{"compound": "LiPaAsO", "space_group": "P4/nmm", "method": "r2SCAN meta-GGA", "states at the Fermi level [per eV per atom]": 0.30}
{"compound": "Sc2TeS", "space_group": "R3m", "method": "r2SCAN meta-GGA", "states at the Fermi level [per eV per atom]": 0.12}
{"compound": "AuAs3", "space_group": "Pmm2", "method": "r2SCAN meta-GGA", "states at the Fermi level [per eV per atom]": 0.31}
{"compound": "La3Ni2Cu2Si4", "space_group": "Immm", "method": "r2SCAN meta-GGA", "states at the Fermi level [per eV per atom]": 0.67}
{"compound": "Sr2Ir4SnAs3", "space_group": "P-4m2", "method": "r2SCAN meta-GGA", "states at the Fermi level [per eV per atom]": 0.35}
{"compound": "Sr2Ni4InSb3", "space_group": "P-4m2", "method": "r2SCAN meta-GGA", "states at the Fermi level [per eV per atom]": 0.57}
{"compound": "V2Rh3Ir3", "space_group": "Amm2", "method": "r2SCAN meta-GGA", "states at the Fermi level [per eV per atom]": 0.45}
{"compound": "CuAg14Zn", "space_group": "Amm2", "method": "r2SCAN meta-GGA", "states at the Fermi level [per eV per atom]": 0.29}
{"compound": "Mg2Ag8Al", "space_group": "Immm", "method": "r2SCAN meta-GGA", "states at the Fermi level [per eV per atom]": 0.28}
{"compound": "La6P2SeS3", "space_group": "C2/m", "method": "r2SCAN+rVV10", "states at the Fermi level [per eV per atom]": 0.40}
{"compound": "U2Co3Al", "space_group": "P6_3/mmc", "method": "r2SCAN meta-GGA", "states at the Fermi level [per eV per atom]": 1.01}
{"compound": "Y2Ru3Sn5", "space_group": "Ibam", "method": "r2SCAN meta-GGA", "states at the Fermi level [per eV per atom]": 0.22}
{"compound": "LaSc7", "space_group": "Fm-3m", "method": "r2SCAN meta-GGA", "states at the Fermi level [per eV per atom]": 1.44}
{"compound": "LaGaSn", "space_group": "P3m1", "method": "r2SCAN meta-GGA", "states at the Fermi level [per eV per atom]": 0.038}
{"compound": "Cu15AuZn4", "space_group": "P4/mmm", "method": "r2SCAN meta-GGA", "states at the Fermi level [per eV per atom]": 0.26}
{"compound": "PtCuSb4", "space_group": "P2_1/c", "method": "r2SCAN meta-GGA", "states at the Fermi level [per eV per atom]": 0.44}